Calculated properties

crystal & symmetry & functional & unscreened plasma energy of free electrons [eV] & least unscreened plasma energy over polarisations [eV] & lowest plasmon [eV] & plasmonic quality −ε1/ε2 at 633 nm & sunlight absorbed by an opaque piece [%] & daylight through a 10 nm film [%] \\
\hline
AgGa$_{4}$PdSc$_{2}$ & Amm2 & DFT (r2SCAN) & 3.43 & 2.48 & 13.89 & 0.01 & 43 & 22 \\